DFT results

When Sb1 Sc4 Se1 Te2 [P2/m, monoclinic] is calculated with r²SCAN, the energy above the ground-state hull is 60 meV per atom, the E_coh is 4.60 eV per atom, the electronic density of states at the Fermi level N(EF) is 0.56 per eV per atom, the γ_bare is 10.48 mJ/(mol K²), the ρ_calc is 5.45 g/cm3 and the E_form (SOC) is -1.376 eV per atom. When HfTi2C [R-3m] is calculated with r²SCAN, the energy above the ground-state hull is 89 meV per atom, the E_coh is 6.32 eV per atom, the electronic density of states at the Fermi level N(EF) is 0.69 per eV per atom, the γ_bare is 6.52 mJ/(mol K²), the ρ_calc is 7.73 g/cm3 and the E_form (SOC) is -0.492 eV per atom. When Cu1 Hf1 S5 Sr2 [Cmc21, orthorhombic] is calculated with r²SCAN, the energy above the ground-state hull is 47 meV per atom, the E_coh is 4.91 eV per atom, the electronic density of states at the Fermi level N(EF) is 0.33 per eV per atom, the γ_bare is 7.02 mJ/(mol K²), the ρ_calc is 4.79 g/cm3 and the E_form (SOC) is -1.729 eV per atom. We ran r²SCAN on B5 Cu3 Pd9 [P-62m, hexagonal] and found that its energy above the ground-state hull is 98 meV per atom, its E_coh is 4.80 eV per atom, its electronic density of states at the Fermi level N(EF) is 0.24 per eV per atom, its γ_bare is 9.5 mJ/(mol K²) and its ρ_calc is 9.80 g/cm3.